amorphous SiN1.333, holes trapped by the film itself, mean over sites / HSE06 (remark: this method failed its lab check in oxides; a learned potential made the glass) / Anderson effective correlation energy U for the +1 charge state: 0.17 eV
amorphous LaAlO3, Zr_Al, mean over sites / HSE06 (remark: this method failed its lab check; a learned potential made the glass) / Anderson effective correlation energy U for the 0 charge state: 0.54 eV
amorphous Ga2O3, Ti on Ga's site, mean over sites / HSE06 (remark: this method failed its lab check; a learned potential made the glass; only 1 of 6 sites gave a value) / Anderson effective correlation energy U for the 0 charge state: 1.09 eV
amorphous Al2MgO4, Te_Al, mean over sites / HSE06 (remark: this method failed its lab check; a learned potential made the glass) / Anderson effective correlation energy U for the +2 charge state: -0.58 eV / Anderson effective correlation energy U for the +1 charge state: 3.04 eV
amorphous In2O3, Ag_In, mean over sites / HSE06 (remark: this method failed its lab check; a learned potential made the glass; only 2 of 6 sites gave a value) / Anderson effective correlation energy U for the 0 charge state: 0.53 eV
amorphous Zr2Al2O7, P on O's site, mean over sites / HSE06 (remark: this method failed its lab check; a learned potential made the glass) / Anderson effective correlation energy U for the 0 charge state: -1.06 eV
amorphous Al2O3, N_i, mean over sites / HSE06 (remark: this method failed its lab check; a learned potential made the glass) / Anderson effective correlation energy U for the 0 charge state: 1.04 eV / Anderson effective correlation energy U for the -1 charge state: 0.46 eV / Anderson effective correlation energy U for the -2 charge state: 0.28 eV